DFT results

HfGeSi4N8 [Pm] by MACE-MPA-0 (machine-learned potential) => formation enthalpy -0.96 eV atom⁻¹
K2NpHfO6 [Fm-3m, cubic] by r²SCAN+U => formation enthalpy -3.03 eV atom⁻¹
ordered SrSn0.25Si0.75 [Pmm2, orthorhombic] by r2SCAN => formation enthalpy -0.58 eV atom⁻¹
C3H5N4NaO6 [P21/c, monoclinic] by r²SCAN+rVV10 => formation enthalpy -0.48 eV atom⁻¹
Na2MgI4 [Cmmm, orthorhombic] by PET-OMAD-S+D3(BJ) (machine-learned potential) => formation enthalpy -1.47 eV atom⁻¹
Zr(HPO4)F2 [P-1, triclinic] by r²SCAN+rVV10 => formation enthalpy -2.88 eV atom⁻¹
Ba11Mg8Bi14 [C2/m] by r2SCAN => formation enthalpy -0.93 eV atom⁻¹
ordered ZnSe0.5Te0.5 [R3m, rhombohedral], R3m chemical order, 12% hetero-pairs by r2SCAN => formation enthalpy -0.68 eV atom⁻¹